First-principles data

Be₂CdZn₂S₅ (R3m, No. 160) | PET-OMAD-S (machine-learned potential) | unit cell volume (hexagonal axes): 544.0 Å³ | number of atoms in the cell: 30
BaCaZr₂O₆ (P4/mmm, No. 123) | rigid-ion Morse (force field) | unit cell volume: 143.9 Å³ | number of formula units Z: 1
Zn3AsSb (Pm-3m) | AM05 | cell volume (Z = 1): 108.3 Å³ | volume per atom: 21.67 Å³
τ-phase U₂Co₂₁B₆ | r2SCAN | conventional cell volume: 1176 Å³ | number of formula units Z: 4 | volume per atom: 10.14 Å³
AgBi₃ (P3̄m1, No. 164) | r2SCAN+rVV10 | volume of the conventional unit cell: 2215 Å³ | number of formula units Z: 18 | volume per atom: 30.77 Å³
GeS₂-II | PET-OMAD-S (machine-learned potential) | unit cell volume (Z = 4): 281.2 Å³ | volume per atom: 23.43 Å³
rock-salt ZnSe | r2SCAN | volume of the unit cell: 150.3 Å³ | number of formula units Z: 4
dolomite CaMgC₂O₆ | HISS | cell volume (hexagonal axes, 30 atoms): 318.1 Å³ | volume per atom: 10.60 Å³